Computed values

Task: estimate the PBEsol+DMFT result for HfNi2Si2 [I4/mmm].
Answer: electronic specific-heat coefficient γ 5.765 mJ/(mol K²)

Task: estimate the PBEsol+DMFT result for Fe2Si [P-62m] (at 3 GPa).
Answer: electronic specific-heat coefficient γ 39.48 mJ/(mol K²)

Q: What does PBEsol+DMFT give for 4H-barium ruthenate (BaRuO3)?
A: The electronic specific-heat coefficient γ is 17.975 mJ/(mol K²).

Task: estimate the PBEsol+DMFT result for Ru2B3 [P63/mmc].
Answer: electronic specific-heat coefficient γ 2.525 mJ/(mol K²)

Q: What does PBEsol+DMFT give for CaRhSiN [P4/nmm]?
A: The electronic specific-heat coefficient γ is 0.840 mJ/(mol K²).

Q: What does PBEsol+DMFT give for CoPdNi [Imm2] (-1.6% biaxial strain in the (001) plane)?
A: The electronic specific-heat coefficient γ is 89.25 mJ/(mol K²).

Task: estimate the PBEsol+DMFT result for V2InO6 [C2/m] (+0.75% biaxial strain in the (001) plane).
Answer: electronic specific-heat coefficient γ 19.863 mJ/(mol K²)

Q: What does PBEsol+DMFT give for SmNi2P2 [Fmmm] (+2% biaxial strain in the (001) plane)?
A: The electronic specific-heat coefficient γ is 4.515 mJ/(mol K²).

Task: estimate the PBEsol+DMFT result for infinite-layer LaNiO2 (+2.4% uniaxial strain along [001]).
Answer: electronic specific-heat coefficient γ 27.016 mJ/(mol K²)

Q: What does PBEsol+DMFT give for the NbW(111) surface [Fd-3m] (11.1 Å film)?
A: The electronic specific-heat coefficient γ is 4.418 mJ/(mol K²).

Task: estimate the PBEsol+DMFT result for PdNiP [P-62m].
Answer: electronic specific-heat coefficient γ 5.007 mJ/(mol K²)

Task: estimate the PBEsol+DMFT result for the LaPdCuGa(11-20) surface [R3m] (4.3 Å film).
Answer: electronic specific-heat coefficient γ 10.520 mJ/(mol K²)